With r2SCAN+rVV10, we obtain for a Cmce P(010)/Fm$\bar{3}$m CaTe(100) junction a work of separation of 0.371 J/m2, a shortest interatomic distance across the interface of 3.41 angstrom and a dipole-induced potential shift at the interface of 0.287 eV.
With DFT-r2SCAN, we obtain for monoclinic Ga$_2$Al$_2$SnO$_8$ (C2/m) a formation enthalpy of -2.5 eV atom⁻¹.